DFT results

Pt2Ga2Te5 in P-3m1, trigonal was studied in r2SCAN+rVV10, where its total spin moment equals 0.00 μB/formula unit.
Within r2SCAN+U, Sr2Mn3O8 in C2/m, monoclinic (remark: the magnetic order is undecided) is found to have a total spin moment of 9.00 μB/formula unit.
Within DFT (r2SCAN), YVFe4 in F-43m, cubic is found to have a total spin moment of 6.1 μB/formula unit.
Co2FeSi in Fm-3m, cubic was studied in RPBE, where its total spin moment equals 5.62 μB/formula unit.
Within DFT (r2SCAN), RbCu4Se3 in P4/mmm is found to have a total spin moment of 0.00 μB/formula unit.
BaBeSiO2F4 in P21, monoclinic was studied in DFT (r2SCAN), where its total spin moment equals 0.00 μB/formula unit.
TiIr7B in P4/nmm was studied in DFT-PBE, where its total spin moment equals 0.00 μB/formula unit.
MnFe3Sc4O12 in P31m, trigonal was studied in r2SCAN+U (remark: the magnetic order is undecided), where its total spin moment equals 0.00 μB/formula unit.